{"formula": "SnPd2La2P", "sg": "P-6m2, no. 187", "xc": "r2SCAN meta-GGA", "states at the Fermi level [per eV per atom]": 0.41}
{"formula": "Cu2YF8", "sg": "I422, no. 97", "xc": "r2SCAN meta-GGA", "states at the Fermi level [per eV per atom]": 0.59}